Computed values

formula  space group  system  functional  Sommerfeld coefficient [mJ/(mol K²)]
orthorhombic MgNiGaO<sub>4</sub> (magnesium nickel gallium oxide)  Imma, orthorhombic  -  PBEsol+DMFT  27.300
hexagonal NbAu<sub>2</sub> intermetallic  P6/mmm, hexagonal  +3% biaxial strain in the (0001) plane  PBEsol+DMFT  2.247
RhPdAs (rhodium palladium arsenide)  -  film, in (10-10) orientation,, about 11 Å thick (on the ordered crystal's own axes), with Cu for the outermost Pd  PBEsol+DMFT  2.748
tetragonal GeLaNPd  P4/nmm, tetragonal  -  PBEsol+DMFT  3.932